DFT results

crystal, symmetry, system, method, result
LiNi4O5, I4/m, -, r2SCAN+U, bulk modulus 186 GPa
TeS2, R-3m, "uniaxially strained by +3.6% along [11-20], zero transverse strain", r2SCAN+D3(BJ), calculated energy gap 0.16 eV
HfV2O6, C2/m, -, r2SCAN+U, EFG V_zz (Hf) 26.5 ×10²¹ V/m²; EFG asymmetry parameter η at the Hf site 0.66; magnitude of e²qQ/h at the Hf site 2159 MHz; highest ν_NQR(Hf) 442 MHz; EFG V_zz (V) 8.50 ×10²¹ V/m²; EFG asymmetry parameter η at the V site 0.02
β-YbBO3, -, -, r2SCAN and HSE06, highest infrared-active longitudinal optical mode frequency 1382 cm-1
Hf2SnSSe5, Cm, +3% uniaxial strain along [010], rVV10, strain energy E_s 6.200 meV per atom; uniaxial stress σ (positive in tension) 2.514 GPa
LaPdAuSn2, P2_1/m, -, r2SCAN, E_form -0.79 eV/atom
RaSr3Co4O12, P1, -, r2SCAN+U shifted to the HSE06 gap, "direct optical absorption onset E_onset at 1 μm⁻¹ 2.87 eV; calculated blueshift of the absorption onset from the bandgap 0.11 eV; direct optical absorption onset E_onset at 10 μm⁻¹ 3.24 eV; linear absorption coefficient (direct transitions, 589 nm) 0.00 per μm; ideal solar cell efficiency for a 0.5 μm thick absorber with direct absorption only 6.1 %"
SnTe2, R-3m, on the lattice of ZrTe2, rVV10, density of states N(E) averaged over approximately E_F ± 0.2 eV 0.804 states/eV per atom